r2SCAN+rVV10 run on α-LiSiON finished: unit cell volume = 154.9 Å³, number of atoms in the cell = 16
DFT-r2SCAN run on Hg4CdTe5 (space group I-4m2, no. 119) finished: conventional cell volume = 710.9 Å³, number of formula units Z = 2
HSE06+D3 run on LaTlI (space group P4/nmm, no. 129) finished: conventional cell volume = 183.4 Å³, number of formula units Z = 2
r2SCAN+U run on Mn3O2F4 (space group P4_2/mnm, no. 136) finished: unit cell volume = 213.3 Å³, number of formula units Z = 2
DFT-r2SCAN run on Al2NiLa (space group Pnma, no. 62) finished: unit cell volume = 308.2 Å³, number of atoms in the cell = 16
DFT-r2SCAN run on NaSr2Co8Be3Si5 (space group P4/mmm) finished: cell volume (19 atoms) = 282.5 Å³
r2SCAN+U run on CuY2B4O10 (space group P2_1/c, no. 14) finished: cell volume V = 308.7 Å³, number of atoms in the cell = 34, volume per atom = 9.080 Å³
r2SCAN+D3(BJ) run on WY6O12 (space group R-3, no. 148) finished: unit-cell volume (hexagonal axes, 57 atoms) = 763.2 Å³
DFT-r2SCAN run on PdCa2Sr (space group Pnma, no. 62) finished: unit-cell volume (16 atoms) = 541.4 Å³
DFT-r2SCAN run on Ti3C2 (space group P-3m1, no. 164) finished: volume of the unit cell (5 atoms) = 60.35 Å³
HSE12 run on Sn3CuNd (space group I4mm, no. 107) (remark: not the ground state) finished: volume of the conventional unit cell = 246.9 Å³, number of atoms in the cell = 10, volume per atom = 24.69 Å³
DFT-PBE run on AgMgGd (space group P-62m, no. 189) finished: unit cell volume (Z = 3) = 219.7 Å³